Calculated properties

We ran r²SCAN + spin-orbit coupling on triclinic MgMnV4O12 (P1) and found that its magnetic anisotropy energy density is 0.43 MJ/m³, its magnetic anisotropy energy (MAE) is 0.26 meV per magnetic atom, its magnetic anisotropy field H_K is 3.6 T, its dimensionless magnetic hardness (κ) is 2.43, its upper limit of the energy product is 18 kJ/m³ and its spin-only magnetisation is 0.30 T.
We ran HSE06 hybrid DFT on orthorhombic AmBS3 (Pna21) and found that its theoretical minimum direct band gap is 1.63 eV.
We ran r²SCAN+rVV10 on CsSbO3 (R-3) and found that its maximum over directions of the lattice thermal conductivity (LTC) at 300 K using r²SCAN with a dispersion correction is 4.8 W m⁻¹ K⁻¹.
We ran r2SCAN meta-GGA on the (011) surface of CoPN2 (Fdd2) (remark: may be polar) and found that its surface energy γ is 0.79 J/m^2.
When tetragonal In2SbP (I-42d) is calculated with r²SCAN + spin-orbit coupling (remark: The undoped crystal's own electrons and holes change the coefficient by 10 μV/K or more up to 10¹⁸ per cm³ at 600 K and up to 10¹⁹ at 900 K, and the second set's often at heavier doping and lower temperature too. Those values, of which some even have their sign reversed, hang on the gap, and on giving electrons and holes the same relaxation time. r2SCAN usually makes a gap too narrow. HSE06 gives these bands a gap of 0.69 eV), the intrinsic carrier conc. (T = 300 K) is 4.9e+14 cm^-3, the intrinsic carrier conc. (T = 600 K) is 9e+16 cm^-3 and the intrinsic carrier conc. (T = 900 K) is 7.2e+17 cm^-3.
We ran r2SCAN meta-GGA on Y3Ni2Be2Si4 (Immm) and found that its crystal density is 4.80 g/cm3, its E_compound − E_competing phases is 26 meV atom⁻¹, its atomisation energy per atom is 5.12 eV/atom and its Fermi-level density of states is 0.43 per eV per atom.
We ran r2SCAN meta-GGA on a complex of a substitutional Be impurity at the Si site and a substitutional F impurity at the C site in 4H-silicon carbide and found that its binding energy of the complex (Be_{Si}²⁻ + F_{C}³⁺ -> (Be_{Si}–F_{C})¹⁺, isolated defects minus complex) is 4.38 eV and its binding energy of the complex (Be_{Si}²⁻ + F_{C}¹⁺ -> (Be_{Si}–F_{C})¹⁻, isolated defects minus complex) is 2.66 eV.
We ran r2SCAN meta-GGA on LaMg3Pt (P21/m) and found that its theoretical fundamental gap including spin–orbit effects is 0.00 eV.